Simulation summary

formula	space group	system	expt.	method	remark	result
AuAlI4	I-4, no. 82	-	-	HSE06	-	computed direct band gap 3.54 eV; computed band gap with SOC 3.23 eV; calculated density 4.81 g cm⁻³; decomposition energy (negative if stable) 12 meV atom⁻¹
half-Heusler LuPtBi	-	-	-	optB86b-vdW	-	formation energy -0.96 eV atom⁻¹
KLaCu2B2Se6	P-3, no. 147	-	-	HSE06	-	computed electronic band gap 2.76 eV
Y5SbTe4	I4/mmm, no. 139	-	-	r²SCAN+rVV10	-	imaginary part of the dielectric constant due to interband transitions at 0.5 eV 30; imaginary part of the dielectric constant due to interband transitions at 0.75 eV 14; imaginary part of the dielectric constant due to interband transitions at 1 eV 9.1; imaginary part of the dielectric constant due to interband transitions at 1.25 eV 9.6; imaginary part of the dielectric constant due to interband transitions at 1.5 eV 8.2; imaginary part of the dielectric constant due to interband transitions at 2 eV 4.2
amorphous In53Ge22Zn13Al12 oxide	-	-	-	r²SCAN+rVV10	a learned potential made the glass	average Born dynamical charge of aluminum 2.85 e; average Born dynamical charge of germanium 3.42 e; average Born dynamical charge of indium 3.22 e; average Born dynamical charge of oxygen -2.00 e; average Born dynamical charge of zinc 2.13 e
zincblende GaAs	-	Cu incorporated on the Ga sublattice	GaAs (F-43m): defect level above the valence band = 0.44 eV (for Cu, acceptor, deep), defect level above the valence band = 0.15 eV (for Cu, acceptor, Cu_A level), defect level above the valence band = 0.14 eV (for Cu, acceptor, second of five levels), defect level above the valence band = 0.47 eV (for Cu, double acceptor, second ionization)	r²SCAN with HSE06 band edges	further charges may be stable	ε(0/1-) − E_v 0.20 eV; E_c − ε(0/1-) 1.15 eV; ε(1-/2-) − E_v 0.56 eV; E_c − ε(1-/2-) 0.80 eV
HgZn2Te3	Cc, no. 9	La incorporated on the Hg sublattice	-	r²SCAN+rVV10 with HSE06 band edges	further charges may be stable	ε(1+/1-) − E_v 1.31 eV; E_c − ε(1+/1-) 0.12 eV
CaIr12B6	R-3m	-	-	r2SCAN	-	CIELAB lightness L* 80; CIELAB red-green coordinate a* 1; CIELAB b* (+ yellow, − blue) 1; C* (CIELAB color) 1
Sc5Mg2Rh2Cu	P4/mbm, no. 127	-	-	r2SCAN	-	unscreened free-carrier plasma energy ħω_p 2.83 eV; lowest of the three principal unscreened plasma energies 2.29 eV; energy of the lowest plasmon mode 12.07 eV; plasmonic figure of merit −ε′/ε″ at 633 nm 0.31; solar absorptance α_s (opaque) 41 %; light transmittance τ_v of a 10 nm layer 34 %
Sb2Te3 (0001) on top of PdP2O6 (210)	-	-	-	r²SCAN+rVV10 with HSE06 band edges	-	valence band offset (Sb2Te3 relative to PdP2O6) 1.89 eV; conduction band offset (Sb2Te3 relative to PdP2O6) -1.85 eV
CsK2Ho(PO4)2	P-3m1	-	-	r2SCAN	-	average phonon frequency of the Cs atoms 66 cm^-1; average phonon frequency of the K atoms 126 cm^-1; average phonon frequency of the Ho atoms 145 cm^-1; average phonon frequency of the P atoms 645 cm^-1; average phonon frequency of the O atoms 467 cm^-1
Al5O3N3	Pmm2, no. 25	evaluated at temperature T = 600 K	-	r2SCAN	-	lattice thermal conductivity κ_L of an individual 100 nm crystallite along the a axis 38 W/m-K; lattice thermal conductivity along the b axis within a single 100 nm grain 9.3 W/m-K; single-grain lattice thermal conductivity κ_l (c axis, 100 nm grain) 16 W/m-K
ScSi2O6	C2/m	-	-	r2SCAN	-	calculated density 2.61 g cm⁻³; decomposition energy (negative if stable) 153 meV atom⁻¹; cohesive energy 6.34 eV atom⁻¹
LaAgNb2O7	I-4m2	-	-	r2SCAN	-	electronic dielectric constant 4.73; ionic part of the relative permittivity 64.5; refractive index n 2.18; n_max − n_min 0.012; reflectance in the transparent region below the gap 0.137; electronic contribution to the polarizability 21.5 Å³ per formula unit
La3Si3Cl2	C2/m	holes	-	r²SCAN with spin–orbit coupling	The undoped crystal's own electrons and holes change the coefficient by 10 μV/K or more up to 10²¹ per cm³ at 300 K, up to 10²¹ at 600 K and up to 10²¹ at 900 K, and the second set's often at heavier doping and lower temperature too. Those values, of which some even have their sign reversed, hang on the overlap, and on giving electrons and holes the same relaxation time. r2SCAN can close a real gap. HSE06 gives these bands no gap	300 K Seebeck coefficient when doped to 1e+18 carriers per cubic centimeter -6 μV K⁻¹; 300 K Seebeck coefficient when doped to 1e+19 carriers per cubic centimeter -6 μV K⁻¹; 300 K Seebeck coefficient when doped to 1e+20 carriers per cubic centimeter -6 μV K⁻¹; 300 K Seebeck coefficient when doped to 1e+21 carriers per cubic centimeter -15 μV K⁻¹
Ni5Al2	R-3m, no. 166	-	-	PBEsol	-	electronic DOS in a window of about ±0.2 eV centered on the Fermi energy 0.601 states/eV per atom; polycrystalline shear modulus in the Voigt-Reuss-Hill approximation 56.76 GPa; polycrystalline Young's modulus (Hill) 155.1 GPa; c11 345.1 GPa; c12 151.8 GPa; c13 88.00 GPa
Cs3Al2H9	P63/mmc, no. 194	-	-	r²SCAN shifted to the HSE06 gap	-	photon energy hν at the 1 per micron onset of direct absorption 4.99 eV; computed absorption onset relative to the band gap 0.65 eV; photon energy hν at the 10 per micron onset of direct absorption 5.34 eV; direct-transition absorption coefficient α(589 nm) 0.00 per μm; ideal solar conversion efficiency of a 0.5 micron thick PV cell without phonon-assisted absorption 0.0 %
K2RhO2F	P-3m1	-	-	PBEsol+DMFT	-	largest local d moment surviving at long times in the paramagnet 0.000 μ_B; largest instantaneous d-shell magnetic moment 1.025 μ_B
Al2NP	R3m	-4.5% biaxial strain in the (0001) plane	-	N12	-	volume per atom 13.5 A^3/atom
CsNS2O4F2	P21/c, no. 14	-	-	r2SCAN	-	n(Cs 5p) per atom summed over filled states 6.0; VBM-referenced center of mass of the occupied Cs 5p partial DOS -5.02 eV; n(N 2p) per atom summed over filled states 4.2; VBM-referenced center of mass of the occupied N 2p partial DOS -2.55 eV; n(S 3p) per atom summed over filled states 1.4; VBM-referenced center of mass of the occupied S 3p partial DOS -6.49 eV
NbAs	I41md, no. 109	holes	-	HSE06 with spin–orbit coupling	-	300 K Seebeck coefficient when doped to 1e+18 carriers per cubic centimeter 1 μV K⁻¹; 300 K Seebeck coefficient when doped to 1e+19 carriers per cubic centimeter 19 μV K⁻¹; 300 K Seebeck coefficient when doped to 1e+20 carriers per cubic centimeter 70 μV K⁻¹; 300 K Seebeck coefficient when doped to 1e+21 carriers per cubic centimeter 30 μV K⁻¹
(100) TaRh surface	Pmma, no. 51	d_slab = 20.4 Å	-	PBEsol	-	electronic DOS in a window of about ±0.2 eV centered on the Fermi energy 0.741 states/eV per atom
LaYCo	Cm, no. 8	-	-	r2SCAN	-	Néel point 249 K; T_ord (mean field) 414 K; θ_CW 311 K; energy width of the spin-wave spectrum 302 meV; maximum magnon velocity v_max 33 km/s; lowest spin-wave speed c_min 11 km/s
LaZrSb	I4/mmm	-	-	r²SCAN+rVV10	-	magnetic moment 0.00 μ_B/atom
ordered Sn0.125Si0.875C	F-43m, no. 216	-	-	PBEsol	-	lowest zone-center optical phonon frequency (negative if imaginary) 161.1 cm^-1; direction-averaged optical dielectric constant 7.572; average κ_L at 300 K 149.6 W/m-K; Tr(κ_L)/3 at 300 K with zero isotopic mass variance 188.1 W/m-K; n_∞ (orientational average) 2.752; Δn (n_e − n_o) 0.000
Rb2CoF4	I4/mmm	-2% uniaxial strain along [110]	-	PBEsol+DMFT	-	largest local d moment surviving at long times in the paramagnet 2.929 μ_B; largest instantaneous d-shell magnetic moment 2.941 μ_B
GaAl3BP5	R3m, no. 160	biaxially strained by -1% in the (10-10) plane	-	HSE06	-	computed electronic band gap 1.80 eV
Zr6Pt2C	P21/c, no. 14	-	-	r2SCAN	-	average Bader charge of Zr 1.30 e; average Bader charge of Pt -2.77 e; average Bader charge of C -2.26 e
MgY2O4	Imma, no. 74	-	-	PET-OMAD-S (machine-learned potential)	-	volume per atom 13.8 A^3/atom
LiAcNI	R3m, no. 160	-	-	r²SCAN+rVV10	-	computed electronic band gap 1.89 eV
Co3AgCu2Au2	R3m	-	-	r2SCAN	doubtful: it includes the strain energy of another functional's geometry	formation energy 0.19 eV atom⁻¹
CoPt3Al4	R3, no. 146	-	-	EAM (force field)	-	volume per atom 14.8 A^3/atom